Computed values

According to r2SCAN, orthorhombic CdCr$_{2}$Se$_{3}$S [#44] has a net magnetisation per magnetic atom with non-collinear spins allowed of 3.00 μB.